La4Ir2Zn (space group Cm) was studied in r²SCAN, where its ρλ product along the least favorable axis equals 51.2 ×10⁻¹⁶ Ω m².
RuI₂Cl₂ (space group Cmmm) was studied in HSE06, where its largest sphere-integrated Ru moment magnitude equals 0.54 Bohr magnetons.
Within r2SCAN+rVV10, η′-Cu₆Sn₅(100)/rhombohedral LaSb₅O₁₂(10-14) is found to have a shortest film–substrate distance of 2.00 Å and an interface dipole of -0.173 eV.
LaRhPdAs₂ (space group P4/nmm) was studied in r²SCAN, where its average Bader volume per La atom equals 21.1 Å3, its average Bader volume per Rh atom equals 18.2 Å3, its average Bader volume per Pd atom equals 18.8 Å3 and its average Bader volume per As atom equals 18.7 Å3.
Within G0W0 from r2SCAN, Ba₅Ta₄O₁₅ (space group P-3m1) (on the r2SCAN structure) is found to have a calculated minimum direct band gap of 5.12 eV.
Within r²SCAN, RuAl₄ (space group Cm) is found to have a 400–700 nm absorption cross section per volume of a sphere in water in the small-particle limit of 9.4 μm²/μm³ and a 700–1350 nm absorption cross section per volume of a sphere in water in the small-particle limit of 5.3 μm²/μm³.
Free carriers (electrons) in Ga₂TeSe₂ (space group I4₁md) was studied in r2SCAN with spin–orbit coupling, where its maximum S²σ/τ at 300 K for abs(S) ≥ 100 μV/K equals 13 ×10¹⁰ W/(m K² s).
Cd3PuO6 (space group R-3) was studied in r²SCAN, where its CBM effective mass equals 14.00 m₀.
K2NiS2 (space group Immm) was studied in r²SCAN, where its valence-band separation E_v1 − E_v2 equals 0.64 eV.
Within r2SCAN+U shifted to the HSE06 gap, LaMnFeO₅ (space group Pbam) is found to have a refractive index n along [100] at λ = 589 nm of 2.26, a n (E ∥ b, λ = 589 nm) of 2.49 and an index of refraction along c at a wavelength of 589 nm of 2.37.
Within r²SCAN, Ba₂CaIrO₆ (space group Fm-3m) (at 300 K) is found to have a 50% thermal conductivity accumulation frequency at 100 nm grain size of 85 cm⁻¹ and a 90% thermal conductivity accumulation frequency at 100 nm grain size of 263 cm⁻¹.
Within r²SCAN, LaPa₃N₆ (space group P2₁/m) is found to have an E_above_hull of 0.0 meV per atom, a cohesive energy of the solid of 7.06 eV per atom, a D_calc of 9.99 g cm⁻³ and a formation energy per atom including spin-orbit coupling of -1.909 eV per atom.
KAsTeO₆ (space group P312) was studied in r²SCAN, where its unsigned quadrupole coupling constant (QCC) of As equals 8.56 MHz, its highest NQR transition frequency for As equals 4.28 MHz, its EFG tensor eigenvalue V_zz for Te equals 4.27 ×10²¹ V/m², its η_Q(Te) equals 0.00, its EFG tensor eigenvalue V_zz for O equals 11.8 ×10²¹ V/m² and its η_Q(O) equals 0.96.
Within PBEsol, FeWF₆ (space group Fm-3m) is found to have a bulk modulus of 90 GPa.
Within r²SCAN, ScCoB₂ (space group Cmcm) is found to have a calculated E_g of 0.00 eV.
HfGeO₄ (space group Pc) (on the lattice of HfZrO4) was studied in PBEsol, where its CBM effective mass equals 0.45 m₀.